DFT results

Crystal	Symmetry	Theory	Result
monoclinic LiHgO (lithium mercury oxide)	C2/m	r2SCAN+rVV10	electron occupation of the 5d subshell per mercury atom 9.8; normalized first moment of the occupied Hg 5d projected density of states about the VBM -6.09 eV; electron occupation of the 2p subshell per oxygen atom 5.3; normalized first moment of the occupied O 2p projected density of states about the VBM -1.91 eV
orthorhombic Sr4BiAsN	Cmcm	r2SCAN+rVV10	electron occupation of the 6s subshell per bismuth atom 1.8; Bi 6s-band center vs. EF (occupied states) -9.53 eV; electron occupation of the 6p subshell per bismuth atom 4.8; Bi 6p-band center vs. EF (occupied states) -0.87 eV; electron occupation of the 4s subshell per arsenic atom 1.8; As 4s-band center vs. EF (occupied states) -8.91 eV
GdTaO4	I41/a	DFT-r2SCAN	electron occupation of the 5d subshell per gadolinium atom 1.1; normalized first moment of the occupied Gd 5d projected density of states about the VBM -2.86 eV; electron occupation of the 4f subshell per gadolinium atom 7.1; normalized first moment of the occupied Gd 4f projected density of states about the VBM -1.98 eV; electron occupation of the 5d subshell per tantalum atom 2.4; normalized first moment of the occupied Ta 5d projected density of states about the VBM -3.28 eV
C13H18Cl2FeN4O	P1	r2SCAN+rVV10	electron occupation of the 2p subshell per nitrogen atom 3.5; normalized first moment of the occupied N 2p projected density of states about the VBM -6.46 eV; electron occupation of the 1s subshell per hydrogen atom 0.6; normalized first moment of the occupied H 1s projected density of states about the VBM -7.46 eV; electron occupation of the 3d subshell per iron atom 6.2; normalized first moment of the occupied Fe 3d projected density of states about the VBM -3.04 eV
orthorhombic intermetallic CaThGa3	Cmcm	DFT-r2SCAN	electron occupation of the 4p subshell per gallium atom 2.4; Ga 4p-band center vs. EF (occupied states) -2.27 eV
tetragonal EuNi2P2 (europium nickel phosphide)	I4/mmm	DFT-r2SCAN	electron occupation of the 5d subshell per europium atom 2.2; electron occupation of the 4f subshell per europium atom 6.7; Eu 4f-band center vs. EF (occupied states) -0.44 eV; electron occupation of the 3d subshell per nickel atom 8.9; Ni 3d-band center vs. EF (occupied states) -2.26 eV; electron occupation of the 3p subshell per phosphorus atom 3.6
Pd8Ge2Se	C2/m	DFT-r2SCAN	electron occupation of the 4p subshell per selenium atom 4.3; Se 4p-band center vs. EF (occupied states) -5.26 eV
tetragonal intermetallic HfNiRhZn	I-4m2	DFT-r2SCAN	electron occupation of the 3d subshell per zinc atom 9.9; Zn 3d-band center vs. EF (occupied states) -7.41 eV
orthorhombic Ti3RhC (titanium rhodium carbide)	Cmcm	DFT-r2SCAN	electron occupation of the 3d subshell per titanium atom 2.8; Ti 3d-band center vs. EF (occupied states) -2.09 eV; electron occupation of the 4d subshell per rhodium atom 8.3; Rh 4d-band center vs. EF (occupied states) -3.06 eV; electron occupation of the 2p subshell per carbon atom 3.4; C 2p-band center vs. EF (occupied states) -3.49 eV
rhombohedral Rb3Ce3PuS8 (rubidium cerium plutonium sulfide)	R-3m	r2SCAN+rVV10	electron occupation of the 4p subshell per rubidium atom 6.0; Rb 4p-band center vs. EF (occupied states) -11.31 eV; electron occupation of the 5d subshell per cerium atom 1.8; electron occupation of the 4f subshell per cerium atom 1.1; Ce 4f-band center vs. EF (occupied states) -0.59 eV; electron occupation of the 6d subshell per plutonium atom 2.1
NaNi(SO4)F·2H2O	P21/m	r2SCAN+U	electron occupation of the 2p subshell per oxygen atom 5.0; normalized first moment of the occupied O 2p projected density of states about the VBM -3.42 eV; electron occupation of the 2p subshell per fluorine atom 5.8; normalized first moment of the occupied F 2p projected density of states about the VBM -3.07 eV
tetragonal MnTaWO6 (manganese tantalum tungsten oxide)	P42nm	r2SCAN+U	electron occupation of the 3d subshell per manganese atom 5.1; normalized first moment of the occupied Mn 3d projected density of states about the VBM -2.57 eV; electron occupation of the 5d subshell per tantalum atom 2.3; normalized first moment of the occupied Ta 5d projected density of states about the VBM -5.46 eV; electron occupation of the 5d subshell per tungsten atom 3.2; normalized first moment of the occupied W 5d projected density of states about the VBM -4.76 eV
samsonite (Ag4MnSb2S6)	-	DFT-r2SCAN	electron occupation of the 5p subshell per antimony atom 2.5; electron occupation of the 3p subshell per sulfur atom 4.8; normalized first moment of the occupied S 3p projected density of states about the VBM -3.13 eV
monoclinic C3H6N4O	P21/c	r2SCAN+rVV10	electron occupation of the 2p subshell per nitrogen atom 3.2; normalized first moment of the occupied N 2p projected density of states about the VBM -4.14 eV
tetragonal RbPuSe4 (rubidium plutonium selenide)	P4/nbm	r2SCAN+rVV10	electron occupation of the 4p subshell per rubidium atom 6.0; normalized first moment of the occupied Rb 4p projected density of states about the VBM -11.23 eV; electron occupation of the 6d subshell per plutonium atom 2.2; electron occupation of the 5f subshell per plutonium atom 5.3; normalized first moment of the occupied Pu 5f projected density of states about the VBM -0.77 eV; electron occupation of the 4p subshell per selenium atom 4.4
triclinic Co3O2F4	P-1	r2SCAN+U	electron occupation of the 3d subshell per cobalt atom 6.9; normalized first moment of the occupied Co 3d projected density of states about the VBM -4.08 eV; electron occupation of the 2p subshell per oxygen atom 5.0; normalized first moment of the occupied O 2p projected density of states about the VBM -3.05 eV; electron occupation of the 2p subshell per fluorine atom 5.7; normalized first moment of the occupied F 2p projected density of states about the VBM -4.69 eV
monoclinic Rb5KCl6 (rubidium potassium chloride)	C2/m	r2SCAN+rVV10	electron occupation of the 4p subshell per rubidium atom 6.0; normalized first moment of the occupied Rb 4p projected density of states about the VBM -8.14 eV; electron occupation of the 3p subshell per potassium atom 6.0; normalized first moment of the occupied K 3p projected density of states about the VBM -10.87 eV; electron occupation of the 3p subshell per chlorine atom 5.8; normalized first moment of the occupied Cl 3p projected density of states about the VBM -0.34 eV
orthorhombic Y5Ga2Si2 (yttrium gallium silicide)	Cmce	DFT-r2SCAN	electron occupation of the 3p subshell per silicon atom 3.1; Si 3p-band center vs. EF (occupied states) -2.39 eV
Tl2GaBr3	Immm	r2SCAN+rVV10	electron occupation of the 4p subshell per bromine atom 5.3; normalized first moment of the occupied Br 4p projected density of states about the VBM -2.46 eV
orthorhombic intermetallic La2Mg4PdCu	Amm2	DFT-r2SCAN	electron occupation of the 5d subshell per lanthanum atom 2.8; La 5d-band center vs. EF (occupied states) -1.72 eV; electron occupation of the 4f subshell per lanthanum atom 0.2; La 4f-band center vs. EF (occupied states) -1.41 eV; electron occupation of the 4d subshell per palladium atom 9.5; Pd 4d-band center vs. EF (occupied states) -3.40 eV
orthorhombic OsSe2Cl12	Fdd2	r2SCAN+rVV10	electron occupation of the 5d subshell per osmium atom 6.0; normalized first moment of the occupied Os 5d projected density of states about the VBM -3.53 eV; electron occupation of the 4p subshell per selenium atom 3.0; electron occupation of the 3p subshell per chlorine atom 5.2; normalized first moment of the occupied Cl 3p projected density of states about the VBM -3.39 eV
monoclinic K4Mo5O15(SeO3)2·2H2O	C2	DFT-r2SCAN	electron occupation of the 4p subshell per selenium atom 2.1; normalized first moment of the occupied Se 4p projected density of states about the VBM -4.75 eV; electron occupation of the 2p subshell per oxygen atom 4.8; normalized first moment of the occupied O 2p projected density of states about the VBM -2.50 eV
RbCuGa2Br8	P-3	r2SCAN+rVV10	electron occupation of the 4p subshell per rubidium atom 6.0; normalized first moment of the occupied Rb 4p projected density of states about the VBM -10.90 eV; electron occupation of the 3d subshell per copper atom 9.9; normalized first moment of the occupied Cu 3d projected density of states about the VBM -0.58 eV; electron occupation of the 4s subshell per gallium atom 1.0; normalized first moment of the occupied Ga 4s projected density of states about the VBM -8.66 eV
trigonal La3Ga2CrO9 (lanthanum gallium chromium oxide)	P-3m1	r2SCAN+U	electron occupation of the 4p subshell per gallium atom 0.7; normalized first moment of the occupied Ga 4p projected density of states about the VBM -5.01 eV; electron occupation of the 3d subshell per chromium atom 4.1; normalized first moment of the occupied Cr 3d projected density of states about the VBM -2.29 eV; electron occupation of the 2p subshell per oxygen atom 4.9; normalized first moment of the occupied O 2p projected density of states about the VBM -3.22 eV